Simulation summary

| Compound | Symmetry | Method | Remark | Result |
|---|---|---|---|---|
| Al₂Se₂S | C2/m | r2SCAN+rVV10 | - | elastic constant C46 -0.3 GPa |
| VCr₂Mn₃ | P4/mmm | r²SCAN | - | elastic constant C11 177 GPa; elastic constant C12 48.8 GPa; elastic constant C13 44.1 GPa; elastic constant C33 200 GPa; elastic constant C44 86.3 GPa; elastic constant C66 85.8 GPa |
| Zr₁₁VO₂₄ | P1 | r2SCAN+U | - | elastic constant C11 286 GPa; elastic constant C12 160 GPa; elastic constant C13 143 GPa; elastic constant C22 334 GPa; elastic constant C23 138 GPa; elastic constant C33 350 GPa |
| RbCuSe₄ | P2₁2₁2₁ | r2SCAN+rVV10 | - | elastic constant C44 9.8 GPa; elastic constant C55 11.6 GPa; elastic constant C66 13.3 GPa |
| PdCrTe₃ | R-3 | r²SCAN | - | elastic constant C11 101 GPa; elastic constant C12 49.0 GPa; elastic constant C13 53.4 GPa; elastic constant C33 69.1 GPa; elastic constant C44 19.6 GPa; elastic constant C14 1.7 GPa |
| La4GeAsTe2 | P2/m | r2SCAN+rVV10 | - | elastic constant C46 20.5 GPa |
| C20H24N2O10 | P-1 | r2SCAN+rVV10 | - | elastic constant C11 55.8 GPa; elastic constant C12 27.9 GPa; elastic constant C13 25.2 GPa; elastic constant C22 29.8 GPa; elastic constant C23 18.4 GPa; elastic constant C33 49.9 GPa |
| Zn₄MnSe₄S | Imm2 | r²SCAN | - | elastic constant C11 108 GPa; elastic constant C12 32.1 GPa; elastic constant C13 53.6 GPa; elastic constant C22 107 GPa; elastic constant C23 53.3 GPa; elastic constant C33 87.6 GPa |
| La₂Mn₃Cu₉P₇ | P-6 | r²SCAN | - | elastic constant C11 195 GPa; elastic constant C12 71.7 GPa; elastic constant C13 70.3 GPa; elastic constant C33 206 GPa; elastic constant C44 52.5 GPa |
| jeremejevite (Al₆(BO₃)₅F₃) | - | r²SCAN | - | elastic constant C11 319 GPa; elastic constant C12 102 GPa; elastic constant C13 67.6 GPa; elastic constant C33 360 GPa; elastic constant C44 86.9 GPa |
| PbTiO₃ | C2/m | r2SCAN+rVV10 | elastically unstable | elastic constant C11 130 GPa; elastic constant C12 82.2 GPa; elastic constant C13 60.2 GPa; elastic constant C22 137 GPa; elastic constant C23 65.9 GPa; elastic constant C33 85.4 GPa |
| double perovskite Sr₂CuWO₆ | - | r²SCAN | - | elastic constant C16 3.5 GPa |
| PdBi3 | Im-3 | r2SCAN+rVV10 | - | elastic constant C11 111 GPa; elastic constant C12 47.9 GPa; elastic constant C44 16.8 GPa |
| BaLaCoNbO₆ | P1 | r2SCAN+U | - | elastic constant C24 10.1 GPa; elastic constant C25 -2.0 GPa; elastic constant C26 2.2 GPa; elastic constant C34 10.6 GPa; elastic constant C35 -1.0 GPa; elastic constant C36 -2.9 GPa |
| Cs₃In₃(PO₄)₄ | C2/c | r²SCAN | - | elastic constant C46 2.6 GPa |
| Sc₁₂Cu₆Ag | Im-3 | r²SCAN | - | elastic constant C11 115 GPa; elastic constant C12 57.1 GPa; elastic constant C44 29.7 GPa |
| AgMnP₂O₇ | P2₁/c | r2SCAN+U | - | elastic constant C11 135 GPa; elastic constant C12 56.5 GPa; elastic constant C13 60.9 GPa; elastic constant C22 96.0 GPa; elastic constant C23 53.7 GPa; elastic constant C33 150 GPa |
| Zn₂Fe(PO₄)₂ | P-1 | r2SCAN+U | - | elastic constant C45 -2.5 GPa; elastic constant C46 -10.1 GPa; elastic constant C56 -3.6 GPa |
| La2ZnSn | Fm-3m | r²SCAN | - | elastic constant C11 70.5 GPa; elastic constant C12 45.8 GPa; elastic constant C44 34.5 GPa |
| Ba₄PdCu | P2/m | r2SCAN+rVV10 | - | elastic constant C44 5.6 GPa; elastic constant C55 4.7 GPa; elastic constant C66 5.5 GPa; elastic constant C15 -0.8 GPa; elastic constant C25 -1.8 GPa; elastic constant C35 -1.0 GPa |
| Ta₃Ru₄Cu | Pmmm | r²SCAN | - | elastic constant C11 360 GPa; elastic constant C12 237 GPa; elastic constant C13 221 GPa; elastic constant C22 367 GPa; elastic constant C23 161 GPa; elastic constant C33 380 GPa |
| NiMn₂Te₄ | Fd-3m | r²SCAN | - | elastic constant C11 76.4 GPa; elastic constant C12 39.8 GPa; elastic constant C44 23.1 GPa |
| FeAl2 | Fddd | r²SCAN | - | elastic constant C11 276 GPa; elastic constant C12 20.6 GPa; elastic constant C13 68.7 GPa; elastic constant C22 278 GPa; elastic constant C23 19.1 GPa; elastic constant C33 307 GPa |
| BaPd6Sn4 | P-6m2 | r²SCAN | - | elastic constant C11 143 GPa; elastic constant C12 107 GPa; elastic constant C13 85.5 GPa; elastic constant C33 138 GPa; elastic constant C44 28.0 GPa |
| LaNb₇O₁₂ | P2₁/c | r²SCAN | - | elastic constant C44 117 GPa; elastic constant C55 96.1 GPa; elastic constant C66 101 GPa; elastic constant C15 -3.5 GPa; elastic constant C25 9.9 GPa; elastic constant C35 3.6 GPa |
| Tl₅Te₃ | I4/mcm | r2SCAN+rVV10 | - | elastic constant C11 52.1 GPa; elastic constant C12 15.5 GPa; elastic constant C13 27.8 GPa; elastic constant C33 43.0 GPa; elastic constant C44 18.1 GPa; elastic constant C66 16.3 GPa |
| CaEu(CN₂)Br₂ | Cm | r²SCAN | - | elastic constant C11 110 GPa; elastic constant C12 33.2 GPa; elastic constant C13 39.8 GPa; elastic constant C22 61.8 GPa; elastic constant C23 28.2 GPa; elastic constant C33 47.5 GPa |
| Rb₃BP₂ | C2/c | r2SCAN+rVV10 | - | elastic constant C44 10.8 GPa; elastic constant C55 12.5 GPa; elastic constant C66 7.5 GPa; elastic constant C15 -6.7 GPa; elastic constant C25 2.1 GPa; elastic constant C35 1.3 GPa |
| Ba₃Ir₂Zn₇ | I4/mmm | r²SCAN | - | elastic constant C11 139 GPa; elastic constant C12 16.6 GPa; elastic constant C13 15.7 GPa; elastic constant C33 79.2 GPa; elastic constant C44 5.1 GPa; elastic constant C66 13.2 GPa |
| Th₂CoB₁₀ | Pbam | r²SCAN | - | elastic constant C44 142 GPa; elastic constant C55 145 GPa; elastic constant C66 217 GPa |
| Sc3TiRu4 | P4/mmm | r²SCAN | - | elastic constant C11 311 GPa; elastic constant C12 98.4 GPa; elastic constant C13 100 GPa; elastic constant C33 295 GPa; elastic constant C44 54.8 GPa; elastic constant C66 57.8 GPa |
| Y₆AsTe₃S₂ | C2/m | r2SCAN+rVV10 | - | elastic constant C11 137 GPa; elastic constant C12 40.2 GPa; elastic constant C13 55.8 GPa; elastic constant C22 138 GPa; elastic constant C23 55.7 GPa; elastic constant C33 128 GPa |